Formula	Space group	Theory	Result
Al7P4As3	R3, #146	PBEsol	volume of the unit cell (hexagonal axes, Z = 3) 900.2 Å³; volume per atom 21.43 Å³
HfTi3C4	Cmce	r2SCAN	unit cell volume 364.8 Å³; number of formula units Z 4; volume per atom 11.40 Å³
FeCr8Mo7F48	R-3, #148	r2SCAN+U	unit cell volume (hexagonal axes, 192 atoms) 2450 Å³; volume per atom 12.76 Å³
WTaMoCo5	Cm, #8	PET-OMat-S (machine-learned potential)	unit cell volume 201.4 Å³; number of formula units Z 2
LiNiCr4S8	F-43m, #216	r2SCAN	unit cell volume 971.0 Å³; number of formula units Z 4
Hg2Zn5S6Se	R3m, #160	Stillinger-Weber (force field)	cell volume V (hexagonal axes) 906.7 Å³; number of formula units Z 3; volume per atom 21.59 Å³
Mo2CuAl2Ga	I4/mmm, #139	PET-OMat-S (machine-learned potential)	unit cell volume 362.9 Å³; number of atoms in the cell 24
CsKNa2S2	P4mm, #99	r2SCAN+rVV10	cell volume V 166.5 Å³; number of formula units Z 1